Calculated properties

- Zr3Rh3Zn2 (space group P6_3/mcm, hexagonal): r2SCAN CIELAB lightness L* 80, redness (a*) 1, b* (CIELAB color) -1, chroma (C*_ab) 2
- tetragonal diiron boride: r2SCAN modulus of elasticity in shear 138 GPa
- Nb3Au (space group Pm-3n), +3% biaxial strain in the (111) plane, other dimensions held: HISS lowest optical phonon frequency at Γ (imaginary shown as negative) 65.49 cm^-1
- FeVAsO6 (space group P4_2nm, tetragonal): r²SCAN+U Fe RMS displacement per axis at 0 K 0.038 Å, V RMS displacement per axis at 0 K 0.037 Å, As RMS displacement per axis at 0 K 0.032 Å, O RMS displacement per axis at 0 K 0.051 Å
- Y3NiSn5 (space group P-62m, hexagonal): r2SCAN absorptive part of the interband relative permittivity at 0.5 eV 82, absorptive part of the interband relative permittivity at 0.75 eV 40, absorptive part of the interband relative permittivity at 1 eV 29, absorptive part of the interband relative permittivity at 1.25 eV 25, absorptive part of the interband relative permittivity at 1.5 eV 28, absorptive part of the interband relative permittivity at 2 eV 20
- Ti4MoAu3 (space group P4/mmm): r2SCAN molybdenum electric field gradient (V_zz) 11.6 ×10²¹ V/m², EFG asymmetry parameter η at the Mo site 0.00, absolute value of the nuclear quadrupole coupling constant of molybdenum 6.16 MHz, highest zero-field quadrupole resonance frequency of the Mo nuclei 1.85 MHz
- Ba8Sb3AsI4 (space group R-3m, rhombohedral): r²SCAN+rVV10 cell volume per atom 44.2 Å³/atom
- Cs4PtP2S8 (space group P-1, triclinic): r²SCAN+rVV10 calculated band gap 2.39 eV
- YZr2Zn9 (space group R-3m, rhombohedral): r2SCAN yttrium electric field gradient (V_zz) -1.01 ×10²¹ V/m², EFG asymmetry parameter η at the Y site 0.00, zirconium electric field gradient (V_zz) 1.79 ×10²¹ V/m², EFG asymmetry parameter η at the Zr site 0.00, absolute value of the nuclear quadrupole coupling constant of zirconium 7.61 MHz, highest zero-field quadrupole resonance frequency of the Zr nuclei 2.28 MHz
- InAl3P2Sb2 (space group C2): PBEsol+D3(BJ) calculated E_g (direct) 1.238 eV
- MoSn2Se3Te3 (space group P3m1, trigonal): HSE06 density of states within about 0.2 eV of the Fermi energy 0.156 states/eV per atom
- (C6H10N2)Cl2 (space group P-1, triclinic): r²SCAN+rVV10 stiffness matrix element C45 2.0 GPa, stiffness matrix element C46 0.0 GPa, stiffness matrix element C56 0.2 GPa
- Cs2KNbF6 (space group I4/mmm, tetragonal): r2SCAN (remark: the magnetic order is undecided) net spin moment 0.20 μ_B/atom
- Y3ZrCo8 (space group R3m, rhombohedral): r2SCAN unscreened plasma frequency 2.82 eV, Fermi-surface rms average of v_F 2.15 ×10⁵ m/s, ρλ 16.7 ×10⁻¹⁶ Ω m², ħω_p,min 2.64 eV, largest intraband plasma frequency 2.91 eV, ρλ product along the best axis 15.6 ×10⁻¹⁶ Ω m²
- Cs2TcCl5F (space group I4mm, tetragonal): r²SCAN+rVV10 cesium electric field gradient (V_zz) 3.50 ×10²¹ V/m², EFG asymmetry parameter η at the Cs site 0.04, absolute value of the nuclear quadrupole coupling constant of cesium 0.290 MHz, highest zero-field quadrupole resonance frequency of the Cs nuclei 0.062 MHz, technetium electric field gradient (V_zz) -3.90 ×10²¹ V/m², EFG asymmetry parameter η at the Tc site 0.00
- AgCu6 (space group Immm, orthorhombic): EAM (force field) bulk modulus K 135 GPa
- Cu2Sc2O5(110) (space group Pna2_1, orthorhombic), outermost layer CuO, subsurface half a layer of Sc2O2 and ScO3: r2SCAN local moment on the copper atoms nearest the surface 0.62 Bohr magnetons
- NpO(PO4) (space group Pnma, orthorhombic): HSE06 calculated smallest direct gap 3.31 eV
- CoMoSeO6 (space group P2_12_12, orthorhombic): r²SCAN+U+rVV10 conduction-band effective mass 2.70 m_0
- C15 CaRh2: r2SCAN bare conduction-electron plasma energy E_p 4.74 eV, lowest plasmon frequency 9.96 eV, −ε_1/ε_2 at 633 nm 0.90, solar absorptance of an opaque sample 30 %, visible light transmittance of a 10 nm film 24 %, absorptive part ε_2 of the interband dielectric function averaged from 800 to 2500 nm 52
- orthorhombic ZnGeN2 (space group Pna21), Sm on Zn's site, in equilibrium with the phases into which the crystal would decompose: r²SCAN with HSE06 band edges (remark: further charges may be stable) ΔH_f (E_F = E_VBM + E_g/2) 1.45 eV
- MnSe2O5 (space group C2/c, monoclinic): HSE06 calculated band gap 3.72 eV
- TaNiAs (space group Pnma, orthorhombic): r²SCAN + SOC (remark: The undoped crystal's own electrons and holes change the coefficient by 10 μV/K or more up to 10²¹ per cm³ at 300 K, up to 10²¹ at 600 K and up to 10²¹ at 900 K, and the second set's often at heavier doping and lower temperature too. Those values hang on the overlap, and on giving electrons and holes the same relaxation time. r2SCAN can close a real gap. HSE06 gives these bands no gap) undoped thermopower S at 300 K with relaxation time inversely proportional to the DOS -14 μV K⁻¹, undoped thermopower S at 600 K with relaxation time inversely proportional to the DOS -10 μV K⁻¹, undoped thermopower S at 900 K with relaxation time inversely proportional to the DOS -7 μV K⁻¹
- ordered In0.4Al0.6P (space group I-4m2, tetragonal), tin at the phosphorus position (next to 4 In), 1 out of 25: PET-OMat-S (machine-learned potential) ΔE_sub 1.88 eV